DFT results

At the rMS-RPBEl level, SnAuSb (001) in Pbca, No. 61 (19.7 Å thick) shows a mean density of states in a window of roughly ±0.2 eV centred on EF of 0.384 states/eV per atom.